DFT results

The (11-20) surface of Bi2AsS [R-3m] (8.0 Å film) was studied in r²SCAN, where its work function φ equals 4.05 eV.

monoclinic Pt<sub>3</sub>Si(001) surface (outermost layer Pt, subsurface Si) was studied in r²SCAN, where its work function φ equals 4.93 eV.

Ca<sub>5</sub>Si<sub>3</sub>(101) surface [I4/mcm, No. 140] (outermost layer a half layer of Ca, subsurface Ca and Si) was studied in r²SCAN, where its work function φ equals 2.98 eV.

Within r²SCAN, the (311) surface of Sr2YbReO6 [Fm-3m] (ending in O over SrO2) is found to have a work function φ of 3.81 eV.

The (001) surface of Ag8Cu [P-1] (18.3 Å film) was studied in r²SCAN+D3(BJ)-ATM, where its work function φ equals 4.06 eV.

Within r²SCAN, the (01-11) surface of V2C [P-3m1] (ending in V over C) is found to have a work function φ of 4.70 eV.

The (111) surface of FePt2Cu [P4/mmm] (ending in FePt2Cu over FePt2Cu) was studied in r²SCAN, where its work function φ equals 5.14 eV.

Er<sub>2</sub>NiAs<sub>2</sub>(10-14) surface [P6<sub>3</sub>/mmc, No. 194] (outermost layer As, subsurface Er) was studied in r²SCAN, where its work function φ equals 3.46 eV.

ordered Hf<sub>0.75</sub>Ti<sub>0.25</sub>Si(100) surface [Pm, No. 6] (outermost layer Hf, subsurface Si) was studied in r²SCAN, where its work function φ equals 3.78 eV.

Within r²SCAN, Cu<sub>2</sub>GeSeS<sub>2</sub>(101) surface [Imm2, No. 44] (outermost layer 2 Cu, subsurface Ge) is found to have a work function φ of 4.71 eV.

TaSe<sub>5</sub>(041) surface [Cmcm, No. 63] (outermost layer Se, subsurface Se, Ta, 2 Se, Se and 2 Se) was studied in r²SCAN+rVV10, where its work function φ equals 4.35 eV.

Sr<sub>4</sub>Ni<sub>2</sub>O<sub>7</sub>(100) surface [C2/m, No. 12] was studied in r²SCAN, where its work function φ equals 3.14 eV.

Within r²SCAN, YP<sub>5</sub>(10-1) surface [P2<sub>1</sub>/m, No. 11] (outermost layer 2 P, subsurface YP<sub>2</sub>) is found to have a work function φ of 4.98 eV.

Within r²SCAN, LaFeGe<sub>3</sub>(101) surface [I4mm, No. 107] (outermost layer La, subsurface Ge) is found to have a work function φ of 2.33 eV.

Within r²SCAN, the (01-12) surface of Co3InSnS2 [R-3m] (ending in CoInSn over S) is found to have a work function φ of 4.29 eV.

Within r²SCAN, Zr<sub>3</sub>AlC(010) surface [Cmcm, No. 63] (outermost layer 2 Zr, subsurface Zr) is found to have a work function φ of 3.53 eV.

Within r²SCAN, BaAgZn(10-10) surface [P-6m2, No. 187] (outermost layer Ba, subsurface Ag) is found to have a work function φ of 2.30 eV.

Co<sub>6</sub>Ga<sub>5</sub>Al(010) surface [Cmmm, No. 65] (18.1 Å thick film) was studied in r²SCAN, where its work function φ equals 4.92 eV.

Within r²SCAN, ThMnCo<sub>4</sub>(11-20) surface [P-6m2, No. 187] is found to have a work function φ of 3.87 eV.

Within r²SCAN, the (10-10) surface of VRu3Si2 [P-3m1] is found to have a work function φ of 4.53 eV.

YGe<sub>2</sub>(010) surface [Cmmm, No. 65] was studied in r²SCAN, where its work function φ equals 4.64 eV.

Within PBEsol, a slab cut parallel to the (110) plane of Ca<sub>2</sub>YZn<sub>3</sub> (roughly 8 Å in thickness, outermost Ca sites occupied by Mg) is found to have a work function φ of 3.65 eV.

SrCuF<sub>6</sub>(10-11) surface [R-3m, No. 166] (outermost layer a half layer of F, subsurface Sr) was studied in r²SCAN (remark: The work function lies outside the usual range, so it may be wrong), where its work function φ equals 7.24 eV.

Zr<sub>2</sub>TiZn<sub>3</sub>(101) surface [P4/mmm, No. 123] (12.2 Å thick film) was studied in r²SCAN, where its work function φ equals 3.95 eV.